Compound, Symmetry, Functional, Result
CeNa₄O₄, "C2/m, no. 12", r²SCAN, field gradient Vzz (Ce) 15.3 ×10²¹ V/m²; field gradient's asymmetry (Ce) 0.18
Cd₂Ru(CN)₆ (cadmium hexacyanoruthenate(II)), "P-31m, no. 162", r²SCAN, field gradient Vzz (C) -6.74 ×10²¹ V/m²; field gradient's asymmetry (C) 0.19; field gradient Vzz (N) -5.08 ×10²¹ V/m²; field gradient's asymmetry (N) 0.17; quadrupole coupling size (N) 2.51 MHz; highest NQR line (N) 1.99 MHz
Ir₃RuCa₂Si₄, "P-4m2, no. 115", r²SCAN, field gradient Vzz (Ca) 0.45 ×10²¹ V/m²; field gradient's asymmetry (Ca) 0.01; quadrupole coupling size (Ca) 0.443 MHz; highest NQR line (Ca) 0.095 MHz; field gradient Vzz (Ru) 10.1 ×10²¹ V/m²; field gradient's asymmetry (Ru) 0.00
ZnNiCoV, "P4mm, no. 99", r²SCAN, field gradient Vzz (Zn) -3.07 ×10²¹ V/m²; field gradient's asymmetry (Zn) 0.00; quadrupole coupling size (Zn) 9.07 MHz; highest NQR line (Zn) 2.72 MHz
ferrobustamite (FeCa₅Si₆O₁₈), -, r2SCAN+U, field gradient Vzz (Fe) 16.6 ×10²¹ V/m²; field gradient's asymmetry (Fe) 0.58
NpAuLi₂O₆, "C2/m, no. 12", r²SCAN, field gradient Vzz (Li) 0.127 ×10²¹ V/m²; quadrupole coupling size (Li) 0.123 MHz; highest NQR line (Li) 0.062 MHz
Np₂TlBr₈, "P-1, no. 2", r2SCAN+U, field gradient Vzz (Tl) -7.78 ×10²¹ V/m²; field gradient's asymmetry (Tl) 0.56
Y6SnSb2, P-62m, r2SCAN+rVV10, field gradient Vzz (Sn) -12.4 ×10²¹ V/m²; field gradient's asymmetry (Sn) 0.03; field gradient Vzz (Sb) 1.62 ×10²¹ V/m²; field gradient's asymmetry (Sb) 0.75; quadrupole coupling size (Sb) 21.2 MHz; highest NQR line (Sb) 5.85 MHz
Zn3Al, P4/mmm, r²SCAN, field gradient Vzz (Al) 0.73 ×10²¹ V/m²; field gradient's asymmetry (Al) 0.00; quadrupole coupling size (Al) 2.60 MHz; highest NQR line (Al) 0.781 MHz
RuCuBiO₅, "C2/c, no. 15", r2SCAN+U, field gradient Vzz (Bi) -44.3 ×10²¹ V/m²; field gradient's asymmetry (Bi) 0.74; quadrupole coupling size (Bi) 452 MHz; highest NQR line (Bi) 71.8 MHz; field gradient Vzz (Cu) 5.58 ×10²¹ V/m²; field gradient's asymmetry (Cu) 0.57
Ag₂SrAs₂, "I4/mmm, no. 139", r²SCAN, field gradient Vzz (As) 21.5 ×10²¹ V/m²; field gradient's asymmetry (As) 0.00; quadrupole coupling size (As) 162 MHz; highest NQR line (As) 80.9 MHz
perovskite holmium manganite, -, r2SCAN+U, field gradient Vzz (Mn) -1.02 ×10²¹ V/m²; field gradient's asymmetry (Mn) 0.48; quadrupole coupling size (Mn) 8.14 MHz; highest NQR line (Mn) 2.34 MHz